BiSbAsP (P1, #1); MACE-MPA-0 (machine-learned potential); unit cell volume (8 atoms) 216.6 Å³
Tl2MnSnBr6 (R-3, #148); PBEsol; unit cell volume (hexagonal axes, 30 atoms) 955.1 Å³